DFT results

According to PBEsol, ordered NbCoSi$_{0.5}$Ge$_{0.5}$ (P$\bar{4}$m2) has a mean atomic volume of 14.7 A^3/atom.